Calculated properties

* Ca4NPt (C2/c): r²SCAN CIELAB lightness 61, a* 7, b* coordinate in CIELAB colour space 6, metric chroma C*ab 9
* Al3Cu2La (Cmcm): r²SCAN CIELAB lightness 80, a* 2, b* coordinate in CIELAB colour space 0.00, metric chroma C*ab 2
* ordered Y3GeTe1.5Se0.5 (C2/m): r2SCAN+rVV10 CIELAB lightness 64, a* 2, b* coordinate in CIELAB colour space 3, metric chroma C*ab 3
* AuMg4Pt3 (R-3m): r²SCAN CIELAB lightness 89, a* -4, b* coordinate in CIELAB colour space 5, metric chroma C*ab 6
* Pd2SrZn2 (I4/mmm): r²SCAN CIELAB lightness 83, a* -1, b* coordinate in CIELAB colour space 8, metric chroma C*ab 8
* PdSn2SrZn (P4/nmm): r²SCAN CIELAB lightness 73, a* 8, b* coordinate in CIELAB colour space -1, metric chroma C*ab 8
* Mg2Ti5C3 (R-3m): r²SCAN CIELAB lightness 71, a* 4, b* coordinate in CIELAB colour space 2, metric chroma C*ab 5
* Ag2Al6Ga3 (R-3m): r²SCAN CIELAB lightness 96, a* 0.00, b* coordinate in CIELAB colour space 1, metric chroma C*ab 1
* PtRu2 (P-3m1): r²SCAN CIELAB lightness 91, a* 1, b* coordinate in CIELAB colour space 3, metric chroma C*ab 3
* La3Pt3Si7 (Amm2): r²SCAN CIELAB lightness 77, a* 0.00, b* coordinate in CIELAB colour space 2, metric chroma C*ab 2
* Ca2Ge4Ni3Zn (P-4m2): r²SCAN CIELAB lightness 77, a* 2, b* coordinate in CIELAB colour space 16, metric chroma C*ab 16
* ScSnO2 (R-3m): r²SCAN CIELAB lightness 86, a* -3, b* coordinate in CIELAB colour space 9, metric chroma C*ab 9
* Lu2Zn17 (R-3m): r²SCAN CIELAB lightness 82, a* 1, b* coordinate in CIELAB colour space -6, metric chroma C*ab 6
* GaIr2SiY (P4/nmm): r²SCAN CIELAB lightness 75, a* 6, b* coordinate in CIELAB colour space -5, metric chroma C*ab 7
* ordered CoGa0.5Al0.5 (P4/mmm): r²SCAN CIELAB lightness 74
* Al9Ni2Sr (P6/mmm): r²SCAN CIELAB lightness 85, a* -2, b* coordinate in CIELAB colour space 1, metric chroma C*ab 2
* MgPdPtSc (P4mm): r²SCAN CIELAB lightness 79, a* 3, b* coordinate in CIELAB colour space 5, metric chroma C*ab 6
* ordered Hf0.75Zr0.25Co (R-3m): r²SCAN CIELAB lightness 72, a* 2, b* coordinate in CIELAB colour space -6, metric chroma C*ab 6
* AlCuGe2Sr (I-4m2): r²SCAN CIELAB lightness 75, a* 0.00, b* coordinate in CIELAB colour space -7, metric chroma C*ab 7
* AlPd6Sc5 (Immm): r²SCAN CIELAB lightness 69, a* 8, b* coordinate in CIELAB colour space 16, metric chroma C*ab 18
* LaNi2Sb2 (P4/nmm): r²SCAN CIELAB lightness 75, a* -1, b* coordinate in CIELAB colour space 7, metric chroma C*ab 7
* SrLa2Au3 (P4/mmm): r²SCAN CIELAB lightness 83, a* -9, b* coordinate in CIELAB colour space 27, metric chroma C*ab 29
* Au2SrZn2 (I4/mmm): r²SCAN CIELAB lightness 87, a* 1, b* coordinate in CIELAB colour space -2, metric chroma C*ab 2
* As3P2Sc6Sn (C2/m): r²SCAN CIELAB lightness 71, a* -1, b* coordinate in CIELAB colour space 1, metric chroma C*ab 2
* Sc4Pd7Ga6 (Im-3m): r²SCAN CIELAB lightness 75, a* 5, b* coordinate in CIELAB colour space 7, metric chroma C*ab 9
* Mg2Sc4Zr (Cmmm): r²SCAN CIELAB lightness 81, a* 3, b* coordinate in CIELAB colour space 3, metric chroma C*ab 4
* Ba2LaS3 (P-3m1): r2SCAN+rVV10 CIELAB lightness 31, a* 16, b* coordinate in CIELAB colour space -13, metric chroma C*ab 21
* Se5TeY5 (C2/m): r2SCAN+rVV10 CIELAB lightness 35, a* 11, b* coordinate in CIELAB colour space -18, metric chroma C*ab 21
* Ga2InMg8 (P-1): r²SCAN CIELAB lightness 94, a* 0.00, b* coordinate in CIELAB colour space 0.00, metric chroma C*ab 1
* CaAuScSe3 (P21/m): r²SCAN CIELAB lightness 64, a* 0.00, b* coordinate in CIELAB colour space -3, metric chroma C*ab 3
* TiNbFe2 (P4/mmm): r²SCAN CIELAB lightness 77, a* 1, b* coordinate in CIELAB colour space 1, metric chroma C*ab 1
* Y2ScPd5Al2 (P4/mbm): r²SCAN CIELAB lightness 74, a* 4, b* coordinate in CIELAB colour space 20, metric chroma C*ab 20